Computed values

stannite-type Cu2ZnSnS4 | r²SCAN | vibrational entropy (50 K): 31.2 J/(mol K) | vibrational entropy (100 K): 87.2 J/(mol K) | vibrational entropy (200 K): 184.0 J/(mol K) | vibrational entropy (298 K): 253.6 J/(mol K) | vibrational entropy (600 K): 386.4 J/(mol K) | vibrational entropy (1000 K): 486.4 J/(mol K)
La3MnPt8 in R3m | r²SCAN | energy above hull: 68 meV/atom | cohesive energy: 6.05 eV/atom | states at Fermi level: 0.46 per eV per atom | unenhanced Sommerfeld coefficient: 13.0 mJ/(mol K²) | density: 14.54 g/cm³ | formation energy with spin-orbit coupling: -0.981 eV/atom